r2SCAN meta-GGA gives Mn4InGeC2 in P-6m2, no. 187 a unit-cell volume of 97.04 Å³, a number of atoms in the cell of 8 and a volume per atom of 12.13 Å³.

SCAN gives CsKS in Pnma, no. 62 a volume of the unit cell of 417.0 Å³ and a number of atoms in the cell of 12.

r2SCAN meta-GGA gives MnCoP in Pnma, no. 62 a unit cell volume of 135.6 Å³ and a number of atoms in the cell of 12.

MACE-MPA-0 (machine-learned potential) predicts that wolframite-type ScTaO4 has a conventional cell volume (12 atoms) of 143.7 Å³ and a volume per atom of 11.97 Å³.

rev-vdW-DF2 gives ordered Zr0.5Ti0.5SSe in P2/m, no. 10 a cell volume (6 atoms) of 133.4 Å³ and a volume per atom of 22.23 Å³.

vdW-DF-C09 predicts that normal spinel Mg2SnO4 in Fd-3m has a conventional cell volume (56 atoms) of 648.3 Å³ and a volume per atom of 11.58 Å³.

PET-OMAD-S (machine-learned potential) gives PbSi2Ge3 in Cm a cell volume V (Z = 4) of 581.9 Å³ and a volume per atom of 24.25 Å³.

GGA-PBEsol gives BaCO3 in R32, no. 155 a volume of the unit cell (hexagonal axes, Z = 3) of 254.1 Å³.

r2SCAN meta-GGA predicts that MgPd2Ag in F-43m has a unit cell volume of 255.6 Å³ and a number of formula units Z of 4.

MACE-MPA-0 (machine-learned potential) predicts that BaCd3Te4 in Pm-3m, no. 221 has a volume of the conventional unit cell of 268.1 Å³, a number of atoms in the cell of 8 and a volume per atom of 33.51 Å³.

r2SCAN meta-GGA predicts that Ni2SbTe in P-6m2, no. 187 has a cell volume of 70.88 Å³ and a number of formula units Z of 1.

r²SCAN50 gives ordered In0.75Al0.25P0.75Sb0.25 in Pmm2, no. 25 a unit cell volume (8 atoms) of 205.3 Å³.

AM05 predicts that NbNi2Zn3 in P4/mmm, no. 123 has a cell volume V (6 atoms) of 76.90 Å³ and a volume per atom of 12.82 Å³.

HSE06 hybrid DFT predicts that ordered In0.8Al0.2P0.4As0.6 in Cm, no. 8 has a unit cell volume of 522.5 Å³ and a number of atoms in the cell of 20.

r2SCAN meta-GGA predicts that Au in I4/mmm, no. 139 has a unit cell volume of 35.46 Å³ and a number of atoms in the cell of 2.

PBEsol+SOC predicts that LaPtAs in P-6m2, no. 187 has a unit cell volume of 65.48 Å³, a number of atoms in the cell of 3 and a volume per atom of 21.83 Å³.

PET-OMAD-S (machine-learned potential) predicts that Pt6TiSi2 in P-62m, no. 189 has a unit cell volume of 132.4 Å³, a number of atoms in the cell of 9 and a volume per atom of 14.71 Å³.

r2SCAN meta-GGA predicts that UV2O6 in P-31m has a unit cell volume of 103.0 Å³ and a number of atoms in the cell of 9.

rVV10 predicts that Ne in Fm-3m, no. 225 (remark: doubtful: two programs disagree under rVV10) has a unit-cell volume (4 atoms) of 72.44 Å³.

r2SCAN meta-GGA predicts that KGaGeO4 in I-4, no. 82 has a volume of the unit cell of 690.7 Å³, a number of atoms in the cell of 42 and a volume per atom of 16.45 Å³.

SevenNet-l3i5 (machine-learned potential) gives Ga6PAs5 in Cm, no. 8 a unit cell volume of 556.9 Å³ and a number of formula units Z of 2.

PBEsol+D3 predicts that NaInGeS4 in I-4, no. 82 has a unit-cell volume of 348.9 Å³ and a number of atoms in the cell of 14.

rev-vdW-DF2 gives CoSBr in Pmmn, no. 59 a unit-cell volume (Z = 2) of 117.0 Å³.

r²SCAN+rVV10 gives Mn2Rh2S5 in R3m a conventional cell volume (hexagonal axes) of 3761 Å³ and a number of atoms in the cell of 216.

GGA-PBEsol gives Ru5Ir in P-6m2, no. 187 a cell volume V (Z = 1) of 80.61 Å³.

WC gives dhcp Al a unit-cell volume of 65.37 Å³, a number of atoms in the cell of 4 and a volume per atom of 16.34 Å³.

GGA-PBE predicts that FePd in R-3m has a unit cell volume (hexagonal axes, Z = 3) of 83.41 Å³ and a volume per atom of 13.90 Å³.

r²SCAN+rVV10 gives Rb2Pb2PaS6 in C2/m, no. 12 a volume of the unit cell (22 atoms) of 674.5 Å³ and a volume per atom of 30.66 Å³.

GGA-PBEsol gives Fe3GaN in Pm-3m, no. 221 (remark: doubtful: a missing or small moment may come from starting with too little spin, or none) a unit-cell volume (Z = 1) of 49.93 Å³ and a volume per atom of 9.985 Å³.

HSE06 hybrid DFT gives FeSbO4 in I41md, no. 109 a cell volume V (Z = 4) of 263.8 Å³.

r2SCAN meta-GGA gives Nb7Ti in I4/mmm, no. 139 a cell volume V of 286.3 Å³, a number of atoms in the cell of 16 and a volume per atom of 17.89 Å³.

r2SCAN meta-GGA predicts that NiTi2 in P-3m1, no. 164 has a unit-cell volume (3 atoms) of 44.36 Å³.